DFT results

At the r²SCAN level, K2ReF8 (space group Pnma) shows a J_s of 0.074 T.

At the r²SCAN+rVV10 with HSE06 band edges level, a MAX-phase Ti2AlN (0001) contact on tetragonal Zr3GeO8 (101) (remark: this method failed a lab check: a barrier's change between two metals on one substrate) shows an n-type Schottky barrier of 0.93 eV and a p-type Schottky barrier of 4.79 eV.

According to r²SCAN, MoRu5 (space group Cmmm, orthorhombic) has a reflectance R at λ = 589 nm of 70.98 %, a n at 589 nm of 3.696 and a n at 193 nm of 0.750.

At the rev-vdW-DF2 level, Bi4Te5S (space group Cm) shows an atomic volume of 33.5 A^3/atom.

At the r²SCAN level, La2MnTiS6 (space group P21/c, monoclinic) shows an rms displacement u_rms of La along [100] at T = 298 K of 0.119 Å, an RMS atomic displacement (La, b axis, 298 K) of 0.089 Å, a u_rms,∥c(La, 298 K) of 0.105 Å, an rms displacement u_rms of Mn along [100] at T = 298 K of 0.116 Å, an RMS atomic displacement (Mn, b axis, 298 K) of 0.116 Å and a u_rms,∥c(Mn, 298 K) of 0.102 Å.

At the r²SCAN level, NiIr3 (space group R-3m, rhombohedral) shows a ΔE_f of 0.02 eV atom⁻¹.

According to r²SCAN+U, Mg14NiFeO16 (space group Pmmm, orthorhombic) has a magnetization M of 0.00 μB per atom.

At the PET-MAD-S 1.6+D3(BJ) (machine-learned potential) level, BeZn3SeTe3 (space group R3m, rhombohedral) (remark: without LO-TO splitting) shows an ω_max(Γ) of 500 cm⁻¹.

At the r²SCAN+rVV10 with HSE06 band edges level, rhombohedral AgInO2 (01-12) with an orthorhombic Ca2SiO4 (100) overlayer shows a VBO (Ca2SiO4 − AgInO2) of -0.927 eV and a CBO (Ca2SiO4 − AgInO2) of 3.39 eV.

At the r²SCAN level, ZrPtSi2 (space group Cmcm, orthorhombic) shows an unscreened Drude plasma energy of 3.33 eV, a lowest bare plasma energy over all polarisations of 2.85 eV, a lowest plasmon frequency of 19.48 eV, a solar absorptance α_s (opaque) of 43 %, a visible light transmittance of a 10 nm film of 23 % and a hyperbolic bandwidth of 0.00 eV.

According to HSE, the S 2p3/2 level in ordered GeSe0.875S0.125 (space group P-1, triclinic) has an E_B measured from E_VBM of 161.12 eV.

At the r²SCAN+rVV10 level, CsKSnI4 (space group I4mm, tetragonal) shows an atomic volume of 48.9 A^3/atom.

At the HSE level, TlPbGaH6 (space group P3m1) shows a lowest Γ-point phonon frequency excluding acoustic modes (imaginary reported as negative) of -202.6 cm⁻¹.

At the r²SCAN+rVV10 level, K2TlCuBr4 (space group Cmcm, orthorhombic) shows a V_zz at the Cu nucleus of -0.99 ×10²¹ V/m², an EFG asymmetry parameter η at the Cu site of 0.20, a magnitude of C_Q(Cu) of 5.28 MHz and a maximum copper nuclear quadrupole resonance (NQR) frequency of 2.66 MHz.

According to DFT-LDA, the BaSrSi(100) surface (space group Pnma, orthorhombic) (8.4 Å thin film) (remark: doubtful: it includes the strain energy of another functional's geometry) has a surface energy γ of 0.79 J/m2.

According to GGA-PBEsol, NbZrAg (space group I4mm, tetragonal) has a lowest Γ-point phonon frequency excluding acoustic modes (imaginary reported as negative) of 106.2 cm⁻¹.

At the r²SCAN+rVV10 level, K2Se3 (space group Cmc21, orthorhombic) shows a K-projected mean phonon frequency of 112 cm⁻¹ and a Se-projected mean phonon frequency of 118 cm⁻¹.

According to HSE, Si on Hf's site in HfO2 (space group Pca21) has a zero-phonon energy for hole capture at a centre of charge -1 of 4.85 eV, a relaxation energy for hole capture in charge state -1 of 2.22 eV, an average phonon energy for hole capture in charge state -1 of 50 meV, a S (Huang–Rhys, lower bound) for h⁺ capture at q = -1 of 44.9, a classical barrier for nonradiative hole capture in charge state -1 of 0.78 eV and a luminescence peak if a centre of charge -1 captures a hole radiatively of 2.63 eV.

According to r²SCAN, NaAg2AcF8 (space group I422, tetragonal) has a 4d-projected electron count per Ag site in the occupied bands of 9.3, a silver 4d band centre (filled states only, valence band top at zero) of -2.37 eV, a 6d-projected electron count per Ac site in the occupied bands of 0.8, an actinium 6d band centre (filled states only, valence band top at zero) of -3.52 eV, a 5f-projected electron count per Ac site in the occupied bands of 0.4 and an actinium 5f band centre (filled states only, valence band top at zero) of -3.05 eV.

At the r²SCAN with HSE06 band edges level, the point defect Cl_O in Ca3Al2O6 (space group I4/mmm, tetragonal) (Wyckoff 4e, fractional coordinates (0, 0, 0.3), defect formation energy minimized over allowed chemical potentials) shows a defect formation energy of the +1 charge state for E_F at the valence band edge of -0.06 eV, a defect formation energy of the 0 charge state for E_F at the valence band edge of 3.02 eV and a defect formation energy of the -1 charge state for E_F at the valence band edge of 6.61 eV.

According to r²SCAN, the (100) surface of TbNi4Au (space group F-43m) (ending in half a plane of Au over 2 Ni) has a scalar surface stress ½ Tr f (positive if tensile) of 1.2 N/m.

According to HSE, Sc2NbSbO8 (space group Cmmm, orthorhombic) has a calculated energy band gap of 3.05 eV.

At the r²SCAN level, Ni2MnIn (space group Fm-3m, cubic) shows a N_3d(E_F) of Ni in states/(eV·Ni atom) of 1.12, a N_3d(E_F) of Mn in states/(eV·Mn atom) of 0.30, a N_5s(E_F) of In in states/(eV·In atom) of 0.056 and a N_5p(E_F) of In in states/(eV·In atom) of 0.43.

At the GGA-PBEsol level, Zn5In2S8 (space group I-4m2, tetragonal) shows a direction-averaged hole mass m_h (harmonic mean) of 0.463 m_0, a Hill-averaged shear modulus G_H of 27.51 GPa, an E_VRH of 71.30 GPa, an elastic tensor component C11 of 102.8 GPa, an elastic tensor component C12 of 24.39 GPa and an elastic tensor component C13 of 47.13 GPa.